Calculated properties

Formula & Symmetry & Case & Theory & Result \\
\hline
Mg$_{2}$GeSiN$_{4}$ & Pmn2$_{1}$, no. 31 & - & Boltzmann equation in r2SCAN & Wigner coherence term as a fraction of the total lattice thermal conductivity at room temperature (r2SCAN, Boltzmann transport) 0.37 %; κ$_{ph}$ anisotropy ratio (max/min, 300 K, r2SCAN-BTE) 1.67; minimum principal component of κ$_{ph}$(300 K) from the BTE at the r²SCAN level 44.98 W/mK; mean fractional phonon linewidth ⟨Γ/ω⟩ at room temperature from r²SCAN 0.4 %; avg. lattice thermal conductivity (LTC) at room temperature with the r2SCAN meta-GGA 63.49 W/mK \\
NaBa$_{2}$Cu$_{3}$S$_{5}$ & C2/m, no. 12 & - & r²SCAN & principal EFG component V$_{zz}$ at the Na site -0.067 ×10²¹ V/m²; EFG asymmetry parameter η at the Na site 0.66; magnitude of e²qQ/h at the Na site 0.168 MHz; highest pure quadrupole resonance frequency of sodium 0.090 MHz \\
Ti$_{3}$Sn$_{5}$S$_{12}$ & Pm, no. 6 & - & r2SCAN+rVV10 shifted to the HSE06 gap & theoretical energy difference ΔE (absorption onset minus band gap) 0.20 eV; optical absorption edge at 10 μm⁻¹ (direct transitions only) 1.87 eV; direct contribution to the absorption coefficient at 589 nm 35 per μm; ideal PCE at 0.5 μm absorber thickness (direct transitions only) 24.8 % \\
RbV3Sb5 & P6/mmm & - & r2SCAN+rVV10 & total spin moment (SOC included) 0.51 μB per formula unit \\
Ca2AuAg & P4/mmm & - & HISS+SOC & DOS near E$_{F}$ (about ±0.2 eV) 0.569 states/eV per atom; avg. Fermi velocity v$_{F}$ 6.216 10⁵ m/s \\
Al2SiO5 & Pnnm & (101) surface, ending in O over O and AlSi, from the bulk band edges & r²SCAN & surface electron affinity χ 2.38 eV \\
ZnAl2GeN4 & Pmn21 & - & TASK & theoretical offset of the lowest direct gap above the band gap from the TASK meta-GGA 0.00 eV \\
C$_{14}$H$_{8}$N$_{6}$Ni$_{2}$ & C2/c, no. 15 & - & r2SCAN+rVV10 & shear elastic modulus 11.0 GPa; elastic modulus (E) 28.9 GPa; Poisson's coefficient ν 0.31; crystallographic density D$_{x}$ 2.00 g/cm³; bulk modulus (K) 22.9 GPa; universal anisotropy factor A$_{U}$ 3.8 \\